compound	space group	system	functional	remark	result
AcBi3S6	P21/m, monoclinic	Mn-on-Bi substitution, site 2e at 0.34 0.25 0.9	r²SCAN+rVV10 with HSE06 band edges	further charges may be stable	unpaired electrons (charge +1) 3; unpaired electrons (charge 0) 4; unpaired electrons (charge -1) 5
ordered AlSb0.5As0.5	P-4m2, tetragonal	O-on-Sb substitution	r²SCAN+rVV10 with HSE06 band edges	-	unpaired electrons (charge +1) 0.00; unpaired electrons (charge 0) 1; unpaired electrons (charge -1) 0.00
Sr3GeO	Pnma, orthorhombic	B-on-Ge substitution	r²SCAN+rVV10 with HSE06 band edges	-	unpaired electrons (charge 0) 1; unpaired electrons (charge -1) 0.00
ordered Na0.5Li0.5BNH5	P-1, triclinic	missing H atom, site 2i at 0.47 0.59 0.62	r²SCAN with HSE06 band edges	further charges may be stable	unpaired electrons (charge +1) 0.00; unpaired electrons (charge 0) 1; unpaired electrons (charge -1) 0.00
Sr2TaN3	C2/c, monoclinic	missing Ta atom	r²SCAN with HSE06 band edges	-	unpaired electrons (charge -5) 0.00
orthorhombic V2O5	Pmmn, orthorhombic	H interstitial	r²SCAN+rVV10 with HSE06 band edges	-	unpaired electrons (charge +1) 0.00; unpaired electrons (charge 0) 1